Computed values

According to r2SCAN, amorphous Ti63Al28P9 (remark: a learned potential made the glass) has a dens. of 4.125 g/cm^3, a mean coordination number ⟨r⟩ of 12.057, an average bond length of 2.844 Å and a formation energy per atom (E_form) of -0.378 eV/atom. According to r2SCAN, ScMgZr2Tc8 (P3m1, #156) has a crystallographic density Dx of 8.57 g/cm^3, an E_coh of 5.86 eV/atom and a total density of states (TDOS) at EF of 1.055 per eV per atom. As measured, SnSe (Pnma) has a density of 6.18 g/cm³ (theoretical (fully dense) density). At the vdW-DF3-opt2 level, SnSe (P2_13, #198) shows a crystallographic density Dx of 5.70 g/cm^3 and a signed distance to the hull of all other phases (positive above) of 92 meV atom⁻¹. At the r2SCAN+U level, BiWO4 (C2/m, #12) shows a crystallographic density Dx of 9.39 g/cm^3, a signed distance to the hull of all other phases (positive above) of 108 meV atom⁻¹ and a total density of states (TDOS) at EF of 0.09 per eV per atom.